Calculated properties

crystal & space group & method & result \\
\hline
ZrTi2Pd8 & C2/m & r²SCAN & nearest-neighbour Ti–Pd distance 2.61 Å; nearest-neighbour Zr–Pd distance 2.77 Å \\
Sr6Sn2NSe & No. 225 & r2SCAN+rVV10 & nearest-neighbour Sr–N distance 2.55 Å; nearest-neighbour Sr–Se distance 2.92 Å; nearest-neighbour Sr–Sn distance 3.87 Å \\
AgSnSiSe4 & I-4 & r2SCAN+rVV10 & nearest-neighbour Si–Se distance 2.28 Å; nearest-neighbour Ag–Se distance 2.62 Å; nearest-neighbour Sn–Se distance 2.74 Å \\
In2(CN2)3 & R-3c & r²SCAN & nearest-neighbour C–N distance 1.22 Å; nearest-neighbour In–N distance 2.21 Å \\
Ni2RhCu3 & No. 11 & r²SCAN & NN Cu–Cu separation 2.41 Å; nearest-neighbour Ni–Cu distance 2.43 Å; NN Rh–Rh separation 2.54 Å \\
NbAsO4 & No. 52 & r²SCAN & nearest-neighbour As–O distance 1.81 Å; nearest-neighbour Nb–O distance 1.84 Å \\
Ca2Rh2Si & No. 15 & r²SCAN & nearest-neighbour Rh–Si distance 2.35 Å; nearest-neighbour Ca–Rh distance 2.98 Å \\
ZnInF5 & No. 15 & r²SCAN & nearest-neighbour Zn–F distance 1.91 Å; nearest-neighbour In–F distance 2.05 Å \\
BaLa2MnN4 & No. 63 & r²SCAN & nearest-neighbour Mn–N distance 1.79 Å; nearest-neighbour La–N distance 2.51 Å; nearest-neighbour Ba–N distance 2.94 Å \\
Li2CdCl4 & No. 74 & r²SCAN & nearest-neighbour Li–Cl distance 2.38 Å; nearest-neighbour Cd–Cl distance 2.59 Å \\
CoTiNbO6 & P42nm & r2SCAN+U & nearest-neighbour Co–O distance 1.91 Å; nearest-neighbour Ti–O distance 1.92 Å; nearest-neighbour Nb–O distance 1.96 Å \\
La4Ti5Te3O24 & No. 1 & r²SCAN & nearest-neighbour Ti–O distance 1.75 Å; nearest-neighbour Te–O distance 1.89 Å; nearest-neighbour La–O distance 2.35 Å \\